Simulation summary

Co2PtFe8 in C2/m, no. 12 | EAM (force field) | volume of the conventional unit cell: 252.7 Å³ | number of atoms in the cell: 22 | volume per atom: 11.49 Å³
Ba3Ga3Si2VO14 in P321, no. 150 | LDA | volume of the conventional unit cell (Z = 1): 308.4 Å³
Sr2BiFeO6 in P21/c | r²SCAN+U | volume of the conventional unit cell: 265.2 Å³ | number of formula units Z: 2 | volume per atom: 13.26 Å³
Sc6RuSe2 in P-62m, no. 189 | PBEsol | volume of the conventional unit cell (9 atoms): 173.8 Å³
C13H19NO7 in P21, no. 4 | r²SCAN+rVV10 | volume of the conventional unit cell: 662.4 Å³ | number of atoms in the cell: 80
OsOF3 in Cc | r2SCAN | volume of the conventional unit cell: 251.0 Å³ | number of formula units Z: 4
CsCrTe2 in R3m, no. 160 | LDA | volume of the conventional unit cell (hexagonal axes): 355.9 Å³ | number of formula units Z: 3
delta-YH2 | r²SCAN+rVV10 | volume of the conventional unit cell: 139.7 Å³ | number of formula units Z: 4 | volume per atom: 11.64 Å³
Fe3Al2 in Fdd2, no. 43 | r2SCAN | volume of the conventional unit cell (40 atoms): 505.6 Å³ | volume per atom: 12.64 Å³
LuScTa2O8 in Cm, no. 8 | SevenNet-0 (machine-learned potential) | volume of the conventional unit cell (24 atoms): 316.8 Å³ | volume per atom: 13.20 Å³
LiSn2As2 in C2/m, no. 12 | r2SCAN | volume of the conventional unit cell (Z = 2): 238.4 Å³
Fe5Al4Si in C2/m, no. 12 | r2SCAN | volume of the conventional unit cell (20 atoms): 237.6 Å³